Computed values

According to r²SCAN, SrHfV2WO11 (Cc, no. 9) has a magnetic moment of 0.00 μB/atom.
At the r²SCAN level, FePt5 (Cmmm) shows a formation energy of -0.23 eV/atom.
According to r2SCAN + spin-orbit coupling, V5Fe6Ni (Immm, no. 71) has a magnetic anisotropy constant of 0.18 MJ/m³, a magnetic anisotropy energy of 0.014 meV per magnetic atom, a magnetic anisotropy field of 0.88 T, a magnetic hardness parameter of 0.91, a bound on the energy product of 55 kJ/m³ and a spin magnetisation of 0.53 T.
At the r²SCAN level, KPtNpS3 (Cmcm, no. 63) shows a band centre from the Fermi level (filled shells, Np 5f) of -0.85 eV, an electrons per atom (filled shells, S 3p) of 4.5 and a band centre from the Fermi level (filled shells, S 3p) of -3.19 eV.
At the HSE06 level, NdPaC2 (P2/m, no. 10) (remark: 4f moments left out; the magnetic order is undecided) shows a magnetic moment of 0.08 μB/atom.
At the HSE06 level, FeInGaF6 (C2, no. 5) shows a computed least direct gap of 3.84 eV.
At the r2SCAN+rVV10 shifted to the HSE06 gap level, Cs2PbPdCl6 (Fm-3m, no. 225) shows a direct absorption at 589 nm of 43 per μm and an efficiency of an ideal solar cell 0.5 μm thick by direct absorption of 29.4 %.
According to r²SCAN, Cu3BiS4 (P-43m, no. 215) has a volume of 20.2 Å³/atom.
According to r²SCAN, the (11-2) surface of Mn3Ga4 (C2/m) has a surface energy of 1.04 J/m2.
At the r2SCAN+rVV10 level, Sb(SO4)F3 (P212121, no. 19) shows an energy above hull of 0.0 meV/atom, a cohesive energy of 4.01 eV/atom, a density of 3.82 g/cm³ and a formation energy with spin-orbit coupling of -1.791 eV/atom.
According to HSE06, Li4Zn(PO4)2 (P21/c, no. 14) has a computed band gap of 6.83 eV.
At the G₀W₀@r2SCAN level, KSnS3 (P-1, no. 2) shows a computed excess of the least direct gap over the band gap by G0W0, before the exciton of 0.15 eV.